With r²SCAN, we obtain for TiCoGa₅ (P4/mmm, No. 123) a free-carrier plasma energy without interband screening of 4.77 eV, an unscreened plasma energy (minimum over polarisation directions) of 3.62 eV, a lowest-energy plasmon of 15.37 eV, a solar absorptivity of the opaque material of 46 %, a luminous transmittance of a 10 nm thick film of 22 % and a spectral width of the indefinite-permittivity range of 0.00 eV.
Calculations on TiMnCo2Ir2Ga2 (P-4m2) with r²SCAN yield a free-carrier plasma energy without interband screening of 2.59 eV, an unscreened plasma energy (minimum over polarisation directions) of 2.06 eV, a lowest-energy plasmon of 19.33 eV, a solar absorptivity of the opaque material of 49 %, a luminous transmittance of a 10 nm thick film of 17 % and a spectral width of the indefinite-permittivity range of 0.00 eV.
With r²SCAN, we obtain for Rh₆B₂P (C2/m, No. 12) a free-carrier plasma energy without interband screening of 5.06 eV, an unscreened plasma energy (minimum over polarisation directions) of 4.65 eV, a lowest-energy plasmon of 19.33 eV, a plasmonic quality factor −ε1/ε2 at 633 nm of 0.32, a solar absorptivity of the opaque material of 38 % and a luminous transmittance of a 10 nm thick film of 28 %.
With r²SCAN, we obtain for LaRh3GaB (Cmcm) a free-carrier plasma energy without interband screening of 1.72 eV, an unscreened plasma energy (minimum over polarisation directions) of 1.52 eV, a lowest-energy plasmon of 13.44 eV, a solar absorptivity of the opaque material of 46 %, a luminous transmittance of a 10 nm thick film of 24 % and a spectral width of the indefinite-permittivity range of 0.00 eV.
Calculations on Ti5RhIr6 (Immm) with r²SCAN yield a free-carrier plasma energy without interband screening of 2.74 eV, an unscreened plasma energy (minimum over polarisation directions) of 2.15 eV, a lowest-energy plasmon of 13.15 eV, a solar absorptivity of the opaque material of 42 %, a luminous transmittance of a 10 nm thick film of 13 % and a spectral width of the indefinite-permittivity range of 0.00 eV.
With r²SCAN, we obtain for Sc₃Rh₂In₃ (P6̄2m, No. 189) a free-carrier plasma energy without interband screening of 4.31 eV, an unscreened plasma energy (minimum over polarisation directions) of 3.73 eV, a lowest-energy plasmon of 12.50 eV, a plasmonic quality factor −ε1/ε2 at 633 nm of 0.28, a solar absorptivity of the opaque material of 37 % and a luminous transmittance of a 10 nm thick film of 29 %.
Calculations on YMg₅Pt₆ (P2/m, No. 10) with r²SCAN yield a free-carrier plasma energy without interband screening of 5.70 eV, an unscreened plasma energy (minimum over polarisation directions) of 4.66 eV, a lowest-energy plasmon of 15.51 eV, a plasmonic quality factor −ε1/ε2 at 633 nm of 0.52, a solar absorptivity of the opaque material of 32 % and a luminous transmittance of a 10 nm thick film of 26 %.
Calculations on BaTi₂Nb₂O₆ (P4/mmm, No. 123) with r²SCAN+U yield a free-carrier plasma energy without interband screening of 1.86 eV, an unscreened plasma energy (minimum over polarisation directions) of 0.80 eV, a lowest-energy plasmon of 0.99 eV, an above-plasmon transparency window width of 0.00 eV, a solar absorptivity of the opaque material of 60 % and a luminous transmittance of a 10 nm thick film of 36 %.
Calculations on Ca2Ni4SbAs3 (P-4m2) with r²SCAN yield a free-carrier plasma energy without interband screening of 3.88 eV, an unscreened plasma energy (minimum over polarisation directions) of 3.31 eV, a lowest-energy plasmon of 15.74 eV, a plasmonic quality factor −ε1/ε2 at 633 nm of 0.40, a solar absorptivity of the opaque material of 43 % and a luminous transmittance of a 10 nm thick film of 48 %.
With r²SCAN, we obtain for LaRuIrP₂ (I4̄m2, No. 119) a free-carrier plasma energy without interband screening of 4.06 eV, an unscreened plasma energy (minimum over polarisation directions) of 3.83 eV, a lowest-energy plasmon of 8.77 eV, a solar absorptivity of the opaque material of 50 %, a luminous transmittance of a 10 nm thick film of 29 % and a spectral width of the indefinite-permittivity range of 0.00 eV.
Calculations on ThCu2 (P6/mmm) with r²SCAN yield a free-carrier plasma energy without interband screening of 4.80 eV, an unscreened plasma energy (minimum over polarisation directions) of 4.02 eV, a lowest-energy plasmon of 13.72 eV, a plasmonic quality factor −ε1/ε2 at 633 nm of 1.0, a solar absorptivity of the opaque material of 33 % and a luminous transmittance of a 10 nm thick film of 31 %.
Calculations on NaSn₂As₂ (R3̄m, No. 166) with r²SCAN+rVV10 yield a free-carrier plasma energy without interband screening of 2.74 eV, an unscreened plasma energy (minimum over polarisation directions) of 1.96 eV, a lowest-energy plasmon of 0.64 eV, an onset of interband transitions of 0.82 eV, an above-plasmon transparency window width of 0.18 eV and a solar absorptivity of the opaque material of 59 %.
With r²SCAN, we obtain for Zr2MoPt (P4/mmm) a free-carrier plasma energy without interband screening of 4.60 eV, an unscreened plasma energy (minimum over polarisation directions) of 4.35 eV, a lowest-energy plasmon of 11.77 eV, a solar absorptivity of the opaque material of 39 %, a luminous transmittance of a 10 nm thick film of 16 % and a spectral width of the indefinite-permittivity range of 0.00 eV.
With r²SCAN, we obtain for ordered Sr₀.₅Ca₀.₅CuSi (P3̄m1, No. 164) a free-carrier plasma energy without interband screening of 4.98 eV, an unscreened plasma energy (minimum over polarisation directions) of 1.12 eV, a lowest-energy plasmon of 3.25 eV, an above-plasmon transparency window width of 0.00 eV, a plasmonic quality factor −ε1/ε2 at 633 nm of 0.77 and a solar absorptivity of the opaque material of 39 %.
Calculations on Mg₂AlSn (P2₁/m, No. 11) with r²SCAN yield a free-carrier plasma energy without interband screening of 4.74 eV, an unscreened plasma energy (minimum over polarisation directions) of 3.43 eV, a lowest-energy plasmon of 13.00 eV, a solar absorptivity of the opaque material of 39 %, a luminous transmittance of a 10 nm thick film of 8 % and a spectral width of the indefinite-permittivity range of 0.00 eV.
Calculations on CaLaPdGe2 (C2/m) with r²SCAN yield a free-carrier plasma energy without interband screening of 2.64 eV, an unscreened plasma energy (minimum over polarisation directions) of 1.89 eV, a lowest-energy plasmon of 13.03 eV, a solar absorptivity of the opaque material of 53 %, a luminous transmittance of a 10 nm thick film of 34 % and a spectral width of the indefinite-permittivity range of 0.00 eV.